PBEsol, quasi-harmonic to first order gives Tm2AlGe2 [P4/mbm] an α_a at 300 K (PBEsol) of 20.2 ppm/K, an α_b (300 K, PBEsol) of 20.2 ppm/K and a PBEsol thermal expansion coefficient of lattice parameter c at T = 300 K of 3.4 ppm/K.